DFT results

[r²SCAN] Fr2PbTl3 (C2/c): DOS at the Fermi level (SOC included) = 0.58 per eV per atom
[r²SCAN] LaMgPt2Si2 (P-3m1): DOS at the Fermi level (SOC included) = 0.45 per eV per atom, binding energy per atom relative to free atoms (SOC included) = 5.20 eV/atom
[r²SCAN] Pd3PtV2 (Pmm2): DOS at the Fermi level (SOC included) = 0.59 per eV per atom
[r²SCAN] AuMgPdY (F-43m): DOS at the Fermi level (SOC included) = 0.51 per eV per atom
[r²SCAN] BiTiGeO6 (P-31c): DOS at the Fermi level (SOC included) = 0.28 per eV per atom
[r²SCAN] WCrMnGa (F-43m): DOS at the Fermi level (SOC included) = 0.76 per eV per atom
[r²SCAN] Sc3CoSb2 (Pnma): DOS at the Fermi level (SOC included) = 0.45 per eV per atom
[r²SCAN] Ca2Pd3Pt6Sr (R-3m): DOS at the Fermi level (SOC included) = 0.57 per eV per atom
[r2SCAN+rVV10] HI8 (P-1): DOS at the Fermi level (SOC included) = 0.29 per eV per atom
[r²SCAN] Ir2Sn3Zr3 (P-62m): DOS at the Fermi level (SOC included) = 0.58 per eV per atom
[r²SCAN] Hf3Na4PuS8 (R-3m): DOS at the Fermi level (SOC included) = 0.29 per eV per atom
[r2SCAN+rVV10] Bi2InSn (Fm-3m): DOS at the Fermi level (SOC included) = 0.69 per eV per atom
[r²SCAN] SrMg8Ir4 (I4/mmm): DOS at the Fermi level (SOC included) = 0.54 per eV per atom
[r²SCAN] Sr2Pd2Sn (Fdd2): DOS at the Fermi level (SOC included) = 0.09 per eV per atom
[r²SCAN] AlFe4W (F-43m): DOS at the Fermi level (SOC included) = 0.64 per eV per atom, binding energy per atom relative to free atoms (SOC included) = 4.89 eV/atom
[r²SCAN] Au2Pd5Y (I4/mmm): DOS at the Fermi level (SOC included) = 0.35 per eV per atom
[r²SCAN] LiPd2Sn2 (P-3m1): DOS at the Fermi level (SOC included) = 0.26 per eV per atom
[r²SCAN] Y2Pt5Ga (I4mm): DOS at the Fermi level (SOC included) = 0.32 per eV per atom
[r²SCAN] Pd2PtGa (P4/mbm): DOS at the Fermi level (SOC included) = 0.64 per eV per atom
[r²SCAN] Bi2MgSc6 (P-62m): DOS at the Fermi level (SOC included) = 0.83 per eV per atom
[r2SCAN+rVV10] samarium ditelluride (P4/nmm): DOS at the Fermi level (SOC included) = 0.19 per eV per atom
[r²SCAN] Sc2SnN (R-3m): DOS at the Fermi level (SOC included) = 0.27 per eV per atom
[r²SCAN] Hf11N12 (P-1): DOS at the Fermi level (SOC included) = 0.22 per eV per atom, binding energy per atom relative to free atoms (SOC included) = 7.28 eV/atom
[r²SCAN] CeAuZn (Pnma): DOS at the Fermi level (SOC included) = 0.59 per eV per atom